DFT results

Y2Ni2O5 [P42/m] was studied in TM, where its volume of the conventional unit cell (Z = 2) equals 205.0 Å³ and its volume per atom equals 11.39 Å³. Sn4Ge4Se5Te3 [Pm] was studied in r2SCAN+rVV10, where its volume of the conventional unit cell equals 439.7 Å³ and its number of formula units Z equals 1. Ti5Ge3 [P63/mcm] was studied in vdW-DF2, where its cell volume V equals 274.6 Å³ and its number of atoms in the cell equals 16. Within r2SCAN+D3, cadmium telluromolybdate [P-421m] (remark: D3 may have made this false) is found to have a cell volume V of 249.8 Å³ and a number of formula units Z of 2. TiTa [P4/mmm] was studied in PET-OMat-S (machine-learned potential), where its unit-cell volume equals 35.99 Å³, its number of formula units Z equals 1 and its volume per atom equals 17.99 Å³. Within r2SCAN+rVV10, ScSb3Te6 [C2/m] is found to have a volume of the unit cell (Z = 4) of 1298 Å³. Li2AgIn [F-43m] was studied in DFT-r2SCAN, where its unit cell volume (Z = 4) equals 281.1 Å³ and its volume per atom equals 17.57 Å³. Within PET-OMat-S (machine-learned potential), VB2 [R-3m] is found to have a volume of the conventional unit cell (hexagonal axes, Z = 6) of 150.8 Å³. Hf6CN5 [C2/m] was studied in PET-MAD-S 1.6 (machine-learned potential), where its volume of the conventional unit cell (Z = 2) equals 283.0 Å³ and its volume per atom equals 11.79 Å³. Within r2SCAN+rVV10, Mg3CdTe4 [P-43m] is found to have a volume of the conventional unit cell of 269.4 Å³ and a number of formula units Z of 1. OsPt3B [P-3m1] was studied in DFT-r2SCAN, where its unit cell volume equals 133.4 Å³, its number of atoms in the cell equals 10 and its volume per atom equals 13.34 Å³. Within DFT-PBE, TiMoCoAu [P4mm] is found to have a unit cell volume (4 atoms) of 60.05 Å³. chalcopyrite copper aluminum disulfide [I-42d] was studied in PBEsol+U, where its volume of the conventional unit cell equals 290.0 Å³ and its number of atoms in the cell equals 16. Within WC, CuIn2AsSe2 [I-4m2] is found to have a conventional cell volume of 313.0 Å³, a number of formula units Z of 2 and a volume per atom of 26.08 Å³. CsCl-type LiHg [Pm-3m] was studied in MACE-MPA-0 (machine-learned potential), where its unit-cell volume (2 atoms) equals 36.97 Å³. NaRuO2 [C2/m] was studied in DFT-r2SCAN, where its unit cell volume equals 86.08 Å³ and its number of atoms in the cell equals 8. NaAgLi2Se2 [P-4m2] was studied in revTPSS, where its cell volume V (Z = 1) equals 124.5 Å³. Ta3V3Rh2 [R32] was studied in DFT-r2SCAN, where its unit cell volume (hexagonal axes, 24 atoms) equals 365.2 Å³. hexagonal nickel selenide [P63/mmc] was studied in PET-OMat-S (machine-learned potential), where its conventional cell volume equals 61.57 Å³ and its number of atoms in the cell equals 4. Within DFT-r2SCAN, Sr2Ca2Ru4Si3Ge [I4mm] is found to have a unit cell volume of 517.2 Å³ and a number of formula units Z of 2. Ga8P2As4BiSb [I-42m] was studied in GFN1-xTB (tight binding), where its volume of the conventional unit cell equals 821.1 Å³, its number of formula units Z equals 2 and its volume per atom equals 25.66 Å³. TiSi4C5 [I-4] was studied in GFN1-xTB (tight binding), where its unit cell volume (Z = 2) equals 226.7 Å³. Within DFT (LDA), SiGe [Pmma] is found to have a unit cell volume of 82.40 Å³, a number of formula units Z of 2 and a volume per atom of 20.60 Å³. Within DFT-PBEsol, MgTiS3 [P1] is found to have a volume of the conventional unit cell (10 atoms) of 192.7 Å³ and a volume per atom of 19.27 Å³. SnGe [P63/mmc] was studied in DFT-r2SCAN, where its cell volume equals 97.01 Å³ and its number of formula units Z equals 2. Within GFN1-xTB (tight binding), ordered GaP0.5As0.5 [C2] is found to have a unit cell volume of 556.9 Å³, a number of atoms in the cell of 24 and a volume per atom of 23.20 Å³. Within DFT-PBEsol, BaAgZn2Ga [C2] is found to have a unit cell volume of 218.3 Å³, a number of formula units Z of 2 and a volume per atom of 21.83 Å³. Within DFT-HSE06, Hf6NbCr2In3 [Cmmm] is found to have a conventional cell volume of 474.7 Å³ and a number of formula units Z of 2. Within DFT-r2SCAN, LiMg15Al2Te18 [P-1] is found to have a unit-cell volume of 2416 Å³ and a number of atoms in the cell of 72. Within DFT-PBE, SnSi3C4 [R3m] is found to have a conventional cell volume (hexagonal axes) of 285.6 Å³ and a number of formula units Z of 3. Within rVV10, HfZr3S3Se5 [P3m1] is found to have a conventional cell volume of 298.1 Å³ and a number of atoms in the cell of 12. Na4IrO5 [I4] was studied in DFT-r2SCAN, where its cell volume equals 245.0 Å³ and its number of atoms in the cell equals 20.